Computed values

Compound	Symmetry	Theory	Remark	ε(0)	observed
WCaBa<sub>2</sub>O<sub>6</sub>	I4/m	LDA	-	24.6	-
Cs2AgInBrCl5	I4mm	GGA-PBEsol	doubtful	10.5	-
ZrSnGeSi3N8	R3m	GGA-PBEsol	doubtful	26.6	-
Al<sub>2</sub>InP<sub>2</sub>As	I-4m2	GGA-PBEsol	-	11.9	-
Cu2O	Pn-3m	GGA-PBEsol	doubtful	10.6	static permittivity 7.1
CuSrSeF	P4/nmm	r²SCAN	-	12.3	-
AgLaPbCl<sub>6</sub>	P3	r²SCAN+rVV10	-	17.6	-
ScKCl<sub>4</sub>	Cmcm	r²SCAN+rVV10	-	10.6	-
cubic CdF<sub>2</sub>	-	LDA	-	7.4	static permittivity 8.33 (fluorite, 298 K)
RbBiF6	R-3	r²SCAN	-	5.4	-
ScSi<sub>2</sub>NbO<sub>8</sub>	I-4m2	GGA-PBEsol	-	14.8	-
LiC	Immm	GGA-PBEsol	-	6.2	-
In<sub>2</sub>C<sub>3</sub>N<sub>6</sub>	C2/m	r²SCAN+rVV10	-	8.8	-
cubic K2SiF6	Fm-3m	r²SCAN	-	5.0	-
BiSc<sub>2</sub>LaO<sub>6</sub>	R3	GGA-PBEsol	-	37.0	-
Rb<sub>4</sub>ICl<sub>3</sub>	Pm-3m	GGA-PBEsol	-	7.3	-